DFT results

RbCrCl<sub>3</sub> in Cmcm | r2SCANh | volume of the unit cell: 534.6 Å³ | number of formula units Z: 4